Q: What does DFT-PBEsol give for zinc monoxide?
A: The unit cell volume is 47.11 Å³ and the number of atoms in the cell is 4.

Task: estimate the DFT (r2SCAN) result for TaNbCo3Cu (R3m) (remark: doubtful: a missing or small moment may come from starting with too little spin, or none).
Answer: cell volume V (hexagonal axes, Z = 3) 227.2 Å³ and volume per atom 12.62 Å³